With DFT-r2SCAN, we obtain for Y2PdSn (#11) a Re(ε) at 633 nm of -2.3 and an absorptive part ε_2 of the complex permittivity for 633 nm light of 17. Calculations on CuZnSeS (#160) with DFT-r2SCAN yield a Re(ε) at 633 nm of 0.29 and an absorptive part ε_2 of the complex permittivity for 633 nm light of 0.80. With r2SCAN+rVV10, we obtain for Tb3SiBr3 (#214) a Re(ε) at 633 nm of 2.0 and an absorptive part ε_2 of the complex permittivity for 633 nm light of 5.4. Calculations on Ti5Ir4In (#123) with DFT-r2SCAN yield a Re(ε) at 633 nm of 15 and an absorptive part ε_2 of the complex permittivity for 633 nm light of 25. Calculations on ZrTi5C3 (#12) with DFT-r2SCAN yield a Re(ε) at 633 nm of 5.9 and an absorptive part ε_2 of the complex permittivity for 633 nm light of 14. Calculations on CaMn2Ga9 (P6/mmm) with DFT-r2SCAN yield a Re(ε) at 633 nm of 5.2 and an absorptive part ε_2 of the complex permittivity for 633 nm light of 33. Calculations on Sc6In2CO (#225) with DFT-r2SCAN yield a Re(ε) at 633 nm of 5.2 and an absorptive part ε_2 of the complex permittivity for 633 nm light of 22. Calculations on Rb2ScSe3 (#63) with r2SCAN+rVV10 yield a Re(ε) at 633 nm of 2.7 and an absorptive part ε_2 of the complex permittivity for 633 nm light of 0.49. With DFT-r2SCAN, we obtain for SrPd2SbAs (#139) a Re(ε) at 633 nm of -2.4 and an absorptive part ε_2 of the complex permittivity for 633 nm light of 9.5. Calculations on Y3Rh3Ga8 (#71) with DFT-r2SCAN yield a Re(ε) at 633 nm of 1.8 and an absorptive part ε_2 of the complex permittivity for 633 nm light of 21. Calculations on La6CuAg5 (Cmmm) with DFT-r2SCAN yield a Re(ε) at 633 nm of -3.2 and an absorptive part ε_2 of the complex permittivity for 633 nm light of 12. Calculations on EuNi4B (P6/mmm) with DFT-r2SCAN yield a Re(ε) at 633 nm of -1.1 and an absorptive part ε_2 of the complex permittivity for 633 nm light of 24. With DFT-r2SCAN, we obtain for BaIrGe3 (#107) a Re(ε) at 633 nm of -5.0 and an absorptive part ε_2 of the complex permittivity for 633 nm light of 12. With DFT-r2SCAN, we obtain for MnCoGa2 (#139) a Re(ε) at 633 nm of 4.0 and an absorptive part ε_2 of the complex permittivity for 633 nm light of 24. Calculations on RhPtIn2 (P4/mmm) with DFT-r2SCAN yield a Re(ε) at 633 nm of -1.3 and an absorptive part ε_2 of the complex permittivity for 633 nm light of 10. With DFT-r2SCAN, we obtain for InSn2 (#12) a Re(ε) at 633 nm of -43 and an absorptive part ε_2 of the complex permittivity for 633 nm light of 25.